Q: What does r²SCAN give for cubic Mg$_{6}$AlO$_{8}$ in Fm-3m?
A: The plasma frequency is 1.46 eV, the rms Fermi velocity is 1.45 ×10⁵ m/s, the resistivity times mean free path is 37.0 ×10⁻¹⁶ Ω m² and the spin polarisation of current is -96 %.

Q: What does r²SCAN give for monoclinic ZrNbNi in P2$_{1}$/m?
A: The plasma frequency is 4.30 eV, the rms Fermi velocity is 4.59 ×10⁵ m/s, the resistivity times mean free path is 13.8 ×10⁻¹⁶ Ω m², the lowest plasma frequency is 2.69 eV, the highest plasma frequency is 4.94 eV and the resistivity times mean free path along best axis is 11.0 ×10⁻¹⁶ Ω m².

Q: What does r²SCAN give for WCrSi2 in P4mm?
A: The plasma frequency is 3.21 eV, the rms Fermi velocity is 4.32 ×10⁵ m/s, the resistivity times mean free path is 21.1 ×10⁻¹⁶ Ω m², the lowest plasma frequency is 2.72 eV, the highest plasma frequency is 3.43 eV and the resistivity times mean free path along best axis is 18.8 ×10⁻¹⁶ Ω m².

Q: What does r²SCAN give for cubic LaRhSi in P2$_{1}$3?
A: The plasma frequency is 2.23 eV, the rms Fermi velocity is 3.71 ×10⁵ m/s and the resistivity times mean free path is 37.9 ×10⁻¹⁶ Ω m².

Q: What does r2SCAN+rVV10 give for RbMn3Sb5 in P6/mmm?
A: The plasma frequency is 3.64 eV, the rms Fermi velocity is 5.80 ×10⁵ m/s, the resistivity times mean free path is 23.6 ×10⁻¹⁶ Ω m², the lowest plasma frequency is 0.37 eV, the highest plasma frequency is 4.45 eV and the resistivity times mean free path along best axis is 15.8 ×10⁻¹⁶ Ω m².

Task: estimate the r²SCAN result for hexagonal YPdIn in P-62m.
Answer: plasma frequency 3.67 eV, rms Fermi velocity 3.66 ×10⁵ m/s, resistivity times mean free path 16.5 ×10⁻¹⁶ Ω m², lowest plasma frequency 2.81 eV, highest plasma frequency 4.96 eV and resistivity times mean free path along best axis 9.63 ×10⁻¹⁶ Ω m²

Q: What does r²SCAN give for tetragonal MoRh$_{5}$Zn$_{4}$ in P4/mmm?
A: The plasma frequency is 5.90 eV, the rms Fermi velocity is 5.79 ×10⁵ m/s, the resistivity times mean free path is 8.52 ×10⁻¹⁶ Ω m², the lowest plasma frequency is 4.48 eV, the highest plasma frequency is 6.49 eV and the resistivity times mean free path along best axis is 7.01 ×10⁻¹⁶ Ω m².

Q: What does r²SCAN give for tetragonal Sc$_{3}$Rh$_{2}$Cu in P4/mmm?
A: The plasma frequency is 4.93 eV, the rms Fermi velocity is 5.73 ×10⁵ m/s, the resistivity times mean free path is 12.2 ×10⁻¹⁶ Ω m², the lowest plasma frequency is 4.60 eV, the highest plasma frequency is 5.54 eV and the resistivity times mean free path along best axis is 10.4 ×10⁻¹⁶ Ω m².

Task: estimate the r²SCAN result for VFeRh2 in I4/mmm.
Answer: plasma frequency 4.80 eV, rms Fermi velocity 3.76 ×10⁵ m/s, resistivity times mean free path 8.61 ×10⁻¹⁶ Ω m², lowest plasma frequency 4.73 eV, highest plasma frequency 4.93 eV and resistivity times mean free path along best axis 8.21 ×10⁻¹⁶ Ω m²

Q: What does r²SCAN give for orthorhombic SrYGa$_{3}$ in Cmcm?
A: The plasma frequency is 2.29 eV, the rms Fermi velocity is 3.16 ×10⁵ m/s, the resistivity times mean free path is 32.8 ×10⁻¹⁶ Ω m², the lowest plasma frequency is 1.59 eV, the highest plasma frequency is 2.74 eV and the resistivity times mean free path along best axis is 24.4 ×10⁻¹⁶ Ω m².

Q: What does r²SCAN give for YPt2Al9 in I41/amd?
A: The plasma frequency is 3.20 eV, the rms Fermi velocity is 4.27 ×10⁵ m/s, the resistivity times mean free path is 22.5 ×10⁻¹⁶ Ω m², the lowest plasma frequency is 2.80 eV, the highest plasma frequency is 3.88 eV and the resistivity times mean free path along best axis is 17.9 ×10⁻¹⁶ Ω m².

Q: What does r²SCAN give for Sr2Cu3In in Fmmm?
A: The plasma frequency is 4.05 eV, the rms Fermi velocity is 4.98 ×10⁵ m/s, the resistivity times mean free path is 17.7 ×10⁻¹⁶ Ω m², the lowest plasma frequency is 2.30 eV, the highest plasma frequency is 4.71 eV and the resistivity times mean free path along best axis is 13.5 ×10⁻¹⁶ Ω m².

Q: What does r²SCAN give for monoclinic SrPt$_{2}$Sn$_{2}$ in C2/m?
A: The plasma frequency is 4.47 eV, the rms Fermi velocity is 7.54 ×10⁵ m/s, the resistivity times mean free path is 19.5 ×10⁻¹⁶ Ω m², the lowest plasma frequency is 4.24 eV, the highest plasma frequency is 4.73 eV and the resistivity times mean free path along best axis is 18.5 ×10⁻¹⁶ Ω m².

Q: What does r²SCAN give for Cr3Ir in Pm-3n?
A: The plasma frequency is 2.61 eV, the rms Fermi velocity is 1.94 ×10⁵ m/s and the resistivity times mean free path is 14.9 ×10⁻¹⁶ Ω m².

Task: estimate the r²SCAN result for Y2GaAl3 in Pmm2.
Answer: plasma frequency 4.68 eV, rms Fermi velocity 6.87 ×10⁵ m/s, resistivity times mean free path 16.2 ×10⁻¹⁶ Ω m², lowest plasma frequency 4.04 eV, highest plasma frequency 5.65 eV and resistivity times mean free path along best axis 11.7 ×10⁻¹⁶ Ω m²

Task: estimate the r²SCAN result for tetragonal EuInN in P4/nmm.
Answer: plasma frequency 4.35 eV, rms Fermi velocity 4.35 ×10⁵ m/s, resistivity times mean free path 18.0 ×10⁻¹⁶ Ω m², lowest plasma frequency 2.01 eV, highest plasma frequency 5.14 eV and resistivity times mean free path along best axis 13.9 ×10⁻¹⁶ Ω m²

Q: What does r²SCAN give for triclinic Mo$_{2}$Al$_{13}$ in P-1?
A: The plasma frequency is 3.43 eV, the rms Fermi velocity is 5.52 ×10⁵ m/s, the resistivity times mean free path is 25.4 ×10⁻¹⁶ Ω m², the lowest plasma frequency is 2.48 eV, the highest plasma frequency is 4.48 eV and the resistivity times mean free path along best axis is 16.6 ×10⁻¹⁶ Ω m².

Task: estimate the r2SCAN+rVV10 result for orthorhombic BaNiSb$_{2}$ in Cmcm.
Answer: plasma frequency 3.02 eV, rms Fermi velocity 4.94 ×10⁵ m/s, resistivity times mean free path 29.0 ×10⁻¹⁶ Ω m², lowest plasma frequency 2.08 eV, highest plasma frequency 3.54 eV and resistivity times mean free path along best axis 21.3 ×10⁻¹⁶ Ω m²

Task: estimate the r²SCAN result for monoclinic Ag$_{3}$ZnSn in P2$_{1}$/m.
Answer: plasma frequency 6.64 eV, rms Fermi velocity 10.3 ×10⁵ m/s, resistivity times mean free path 11.9 ×10⁻¹⁶ Ω m², lowest plasma frequency 6.09 eV, highest plasma frequency 7.04 eV and resistivity times mean free path along best axis 10.6 ×10⁻¹⁶ Ω m²

Task: estimate the r²SCAN result for orthorhombic Y$_{3}$AgGa in Cmcm.
Answer: plasma frequency 1.80 eV, rms Fermi velocity 2.27 ×10⁵ m/s, resistivity times mean free path 39.3 ×10⁻¹⁶ Ω m², lowest plasma frequency 1.24 eV, highest plasma frequency 2.03 eV and resistivity times mean free path along best axis 31.4 ×10⁻¹⁶ Ω m²

Task: estimate the r²SCAN result for LaSc2Zr in R3m.
Answer: plasma frequency 3.08 eV, rms Fermi velocity 3.04 ×10⁵ m/s, resistivity times mean free path 16.7 ×10⁻¹⁶ Ω m², lowest plasma frequency 1.99 eV, highest plasma frequency 3.50 eV and resistivity times mean free path along best axis 13.4 ×10⁻¹⁶ Ω m²

Task: estimate the r2SCAN+rVV10 result for trigonal Bi$_{2}$Se in P-3m1.
Answer: plasma frequency 3.02 eV, rms Fermi velocity 4.78 ×10⁵ m/s, resistivity times mean free path 27.6 ×10⁻¹⁶ Ω m², lowest plasma frequency 2.33 eV, highest plasma frequency 3.31 eV and resistivity times mean free path along best axis 23.1 ×10⁻¹⁶ Ω m²

Task: estimate the r²SCAN result for orthorhombic Nb$_{4}$RuPt$_{3}$ in Pmmm.
Answer: plasma frequency 6.35 eV, rms Fermi velocity 5.85 ×10⁵ m/s, resistivity times mean free path 7.62 ×10⁻¹⁶ Ω m², lowest plasma frequency 5.70 eV, highest plasma frequency 6.72 eV and resistivity times mean free path along best axis 6.96 ×10⁻¹⁶ Ω m²

Q: What does r2SCAN+rVV10 give for GaBi in Cmcm?
A: The plasma frequency is 9.43 eV, the rms Fermi velocity is 13.9 ×10⁵ m/s, the resistivity times mean free path is 8.04 ×10⁻¹⁶ Ω m², the lowest plasma frequency is 8.60 eV, the highest plasma frequency is 10.04 eV and the resistivity times mean free path along best axis is 7.41 ×10⁻¹⁶ Ω m².

Q: What does r²SCAN give for rhombohedral Sr$_{3}$Rh$_{7}$Sn$_{2}$ in R-3m?
A: The plasma frequency is 2.42 eV, the rms Fermi velocity is 2.25 ×10⁵ m/s, the resistivity times mean free path is 21.8 ×10⁻¹⁶ Ω m², the lowest plasma frequency is 2.42 eV, the highest plasma frequency is 2.44 eV and the resistivity times mean free path along best axis is 21.0 ×10⁻¹⁶ Ω m².

Task: estimate the r2SCAN+rVV10 result for monoclinic Na$_{3}$ThPu$_{2}$Se$_{6}$ in C2/m.
Answer: plasma frequency 0.55 eV, rms Fermi velocity 0.62 ×10⁵ m/s, resistivity times mean free path 115 ×10⁻¹⁶ Ω m², lowest plasma frequency 0.28 eV, highest plasma frequency 0.73 eV and resistivity times mean free path along best axis 64.7 ×10⁻¹⁶ Ω m²

Q: What does r²SCAN give for HfCu2Zn3 in P63/mmc?
A: The plasma frequency is 4.88 eV, the rms Fermi velocity is 6.04 ×10⁵ m/s, the resistivity times mean free path is 13.8 ×10⁻¹⁶ Ω m², the lowest plasma frequency is 4.08 eV, the highest plasma frequency is 5.23 eV and the resistivity times mean free path along best axis is 12.1 ×10⁻¹⁶ Ω m².

Task: estimate the r²SCAN result for orthorhombic Ca$_{3}$Pd$_{4}$P$_{4}$ in Immm.
Answer: plasma frequency 3.72 eV, rms Fermi velocity 4.60 ×10⁵ m/s, resistivity times mean free path 17.0 ×10⁻¹⁶ Ω m², lowest plasma frequency 3.37 eV, highest plasma frequency 4.31 eV and resistivity times mean free path along best axis 12.8 ×10⁻¹⁶ Ω m²

Task: estimate the r²SCAN result for tetragonal Ti$_{2}$Co$_{2}$Pt$_{2}$ZnAl in P-4m2.
Answer: plasma frequency 2.90 eV, rms Fermi velocity 3.62 ×10⁵ m/s, resistivity times mean free path 22.1 ×10⁻¹⁶ Ω m², lowest plasma frequency 2.74 eV, highest plasma frequency 2.98 eV and resistivity times mean free path along best axis 21.5 ×10⁻¹⁶ Ω m²

Q: What does r2SCAN+rVV10 give for trigonal LaHgTc$_{2}$O$_{8}$ in P-3m1?
A: The plasma frequency is 1.09 eV, the rms Fermi velocity is 1.52 ×10⁵ m/s, the resistivity times mean free path is 67.0 ×10⁻¹⁶ Ω m², the lowest plasma frequency is 0.71 eV, the highest plasma frequency is 1.24 eV and the resistivity times mean free path along best axis is 55.6 ×10⁻¹⁶ Ω m².

Q: What does r²SCAN give for monoclinic PrCoC$_{2}$ in Cc?
A: The plasma frequency is 0.71 eV, the rms Fermi velocity is 1.28 ×10⁵ m/s, the resistivity times mean free path is 141 ×10⁻¹⁶ Ω m², the lowest plasma frequency is 0.51 eV, the highest plasma frequency is 0.83 eV and the resistivity times mean free path along best axis is 103 ×10⁻¹⁶ Ω m².

Q: What does r²SCAN give for Li2AuSn2 in I41/amd?
A: The plasma frequency is 4.69 eV, the rms Fermi velocity is 8.03 ×10⁵ m/s, the resistivity times mean free path is 19.0 ×10⁻¹⁶ Ω m², the lowest plasma frequency is 4.11 eV, the highest plasma frequency is 4.95 eV and the resistivity times mean free path along best axis is 17.0 ×10⁻¹⁶ Ω m².